Simulation summary

[r2SCAN+rVV10] CsICl2 (R-3m): Cs root mean square displacement (1D RMSD) at 0 K = 0.053 Å, I root mean square displacement (1D RMSD) at 0 K = 0.047 Å, Cl root mean square displacement (1D RMSD) at 0 K = 0.068 Å
[r2SCAN] strontium hafnium oxide (R-3, rhombohedral): Sr root mean square displacement (1D RMSD) at 0 K = 0.040 Å, Hf root mean square displacement (1D RMSD) at 0 K = 0.028 Å, O root mean square displacement (1D RMSD) at 0 K = 0.056 Å
[r2SCAN+rVV10] MnZrSe4 (C2/m, monoclinic): Mn root mean square displacement (1D RMSD) at 0 K = 0.045 Å, Zr root mean square displacement (1D RMSD) at 0 K = 0.045 Å, Se root mean square displacement (1D RMSD) at 0 K = 0.044 Å
[r2SCAN] Ruddlesden-Popper K3Zn2F7: K root mean square displacement (1D RMSD) at 0 K = 0.060 Å, Zn root mean square displacement (1D RMSD) at 0 K = 0.041 Å, F root mean square displacement (1D RMSD) at 0 K = 0.069 Å
[r2SCAN] erbium sesquisulfide (Pnma, orthorhombic): Er root mean square displacement (1D RMSD) at 0 K = 0.033 Å, S root mean square displacement (1D RMSD) at 0 K = 0.049 Å
[r2SCAN] β-ruthenium tetraphosphide: Ru root mean square displacement (1D RMSD) at 0 K = 0.030 Å, P root mean square displacement (1D RMSD) at 0 K = 0.042 Å
[r2SCAN] Ca2AgCuF8 (P-1, triclinic): Ag root mean square displacement (1D RMSD) at 0 K = 0.040 Å, Ca root mean square displacement (1D RMSD) at 0 K = 0.048 Å, Cu root mean square displacement (1D RMSD) at 0 K = 0.046 Å, F root mean square displacement (1D RMSD) at 0 K = 0.064 Å
[r2SCAN] BaAuSF (Cmme, orthorhombic): Ba root mean square displacement (1D RMSD) at 0 K = 0.039 Å, Au root mean square displacement (1D RMSD) at 0 K = 0.040 Å, S root mean square displacement (1D RMSD) at 0 K = 0.055 Å, F root mean square displacement (1D RMSD) at 0 K = 0.066 Å
[r2SCAN] TaVC2 (R-3m, rhombohedral): Ta root mean square displacement (1D RMSD) at 0 K = 0.026 Å, V root mean square displacement (1D RMSD) at 0 K = 0.040 Å, C root mean square displacement (1D RMSD) at 0 K = 0.049 Å
[r2SCAN+rVV10] EuIBr (Pnma, orthorhombic): Eu root mean square displacement (1D RMSD) at 0 K = 0.042 Å, I root mean square displacement (1D RMSD) at 0 K = 0.044 Å, Br root mean square displacement (1D RMSD) at 0 K = 0.047 Å
[r2SCAN+U] Na2Ni(SeO4)2·2H2O (P-1, triclinic): Na root mean square displacement (1D RMSD) at 0 K = 0.073 Å, Ni root mean square displacement (1D RMSD) at 0 K = 0.043 Å, H root mean square displacement (1D RMSD) at 0 K = 0.133 Å, Se root mean square displacement (1D RMSD) at 0 K = 0.038 Å, O root mean square displacement (1D RMSD) at 0 K = 0.064 Å
[r2SCAN] potassium hexafluorotechnetate(IV) (P-3m1, trigonal): K root mean square displacement (1D RMSD) at 0 K = 0.064 Å, Tc root mean square displacement (1D RMSD) at 0 K = 0.039 Å, F root mean square displacement (1D RMSD) at 0 K = 0.072 Å